Calculations on U5Ge3 in P63/mcm, #193 with GGA-PBE yield a cell volume V of 345.6 Å³ and a number of formula units Z of 2.
Calculations on Tl2SnS3 in P-1, #2 with r2SCAN meta-GGA yield a cell volume V (12 atoms) of 332.0 Å³.
Calculations on Cu2ThBr6 in P-31m with HSE06+D3(BJ) yield a cell volume V of 240.4 Å³ and a number of atoms in the cell of 9.
With r²SCANh, we obtain for BaPb2TeO6 in R-3, #148 a cell volume V (hexagonal axes) of 497.1 Å³ and a number of formula units Z of 3.
Calculations on Ba2MgCl6 in P-3m1, #164 with GGA-PBE yield a cell volume V (Z = 1) of 267.4 Å³.
Calculations on RuPtNi4Si6 in I-42m with PET-OMat-S (machine-learned potential) yield a cell volume V of 329.6 Å³ and a number of formula units Z of 2.
With r2SCAN meta-GGA, we obtain for Mg3Zn2O5 in I4/mmm a cell volume V of 189.6 Å³ and a number of atoms in the cell of 20.
With r²SCAN+rVV10, we obtain for Mg6TeSeO12 in R-3 a cell volume V (hexagonal axes, 60 atoms) of 633.8 Å³.
Calculations on Sn2CSi5 in Cmm2, #35 with PET-OMAD-S (machine-learned potential) yield a cell volume V of 323.0 Å³ and a number of atoms in the cell of 16.
With TM, we obtain for MgCd3S2Te2 in Cm a cell volume V of 458.3 Å³, a number of formula units Z of 2 and a volume per atom of 28.64 Å³.
With r²SCAN+rVV10, we obtain for CsHgCl3 in P32 a cell volume V (45 atoms) of 1388 Å³.
Calculations on CsClF2 in Pnnm with GGA-PBEsol yield a cell volume V of 209.2 Å³ and a number of atoms in the cell of 8.